First-principles data

Compound, Symmetry, Functional, low-frequency dielectric constant used as input to AMSET, Effective polar phonon energy [meV]
ordered HgAs1.5P0.5, C2, phonons at Γ and the response to a field (r2SCAN), 24.6, 10
BeSiAsP, Cc, phonons at Γ and the response to a field (r2SCAN), 10.3, 59
BiYO4, P2/c, phonons at Γ and the response to a field (r2SCAN), 24.9, 48